{"compound": "Co2PdSi6", "space_group": "P-3m1", "method": "MACE-MPA-0 (machine-learned potential)", "unit-cell volume (Z = 1) [Å³]": 126.0}
{"compound": "ScHfO", "space_group": "P4/nmm", "method": "optB86b-vdW", "unit-cell volume (6 atoms) [Å³]": 88.48}